Calculated properties

According to r²SCAN with the coupling to phonons, Ti5B6 [Cmmm, No. 65] has a Sommerfeld coefficient γ in r2SCAN, with any correction for spin-orbit coupling of 11.13 mJ/(mol K²).